DFT results

Compound	Symmetry	Method	Vibrational entropy (50 K) [J/(mol K)]	Vibrational entropy (100 K) [J/(mol K)]	Vibrational entropy (200 K) [J/(mol K)]	Vibrational entropy (298 K) [J/(mol K)]	Vibrational entropy (600 K) [J/(mol K)]	Vibrational entropy (1000 K) [J/(mol K)]
RbSm₂Ag₃Se₅	Cmcm, #63	r2SCAN+rVV10	86	211	380	484	673	813